DFT results

r2SCAN+U predicts that AcRhPuO6 (P312) has an E_form of -2.55 eV/atom.
rVV10 predicts that PN2Br5 (P1) has an average volume per atom of 29.9 Å³ per atom.
r2SCAN+U+rVV10 gives monoclinic Cl6 Mn1 Te1 (C2/m) a modulus of the Mn atomic spin moment with SO coupling of 4.50 Bohr magnetons.
r2SCAN predicts that ZnGa3ON3 (Pmn21) has a mass density of 6.01 g cm⁻³, an energy relative to the most stable decomposition products of 5 meV/atom and a cohesive energy Ec of 4.30 eV/atom.
r2SCAN predicts that cubic La-Ni-Ag compound La12Ni6Ag (Im-3) has an E_form of -0.23 eV/atom.
r2SCAN+rVV10 predicts that MgI2·H2O (Pnma) has a shortest O–H bond length of 0.97 angstrom, a shortest Mg–O bond length of 2.01 angstrom, a shortest H–I bond length of 2.60 angstrom and a shortest Mg–I bond length of 2.90 angstrom.
r2SCAN+U+rVV10 gives V3Br7Cl (P3m1) a magnetic moment per atom of 0.64 μ_B/atom.
r2SCAN shifted to the HSE06 gap gives Ge7Si9 (P1) a calculated offset of the absorption onset above the band gap of 1.22 eV, a direct optical absorption onset E_onset at 10 μm⁻¹ of 2.71 eV, an α_direct at λ = 589 nm of 0.60 per μm and an ideal solar conversion efficiency of a 0.5 micron thick PV cell without phonon-assisted absorption of 10.4 %.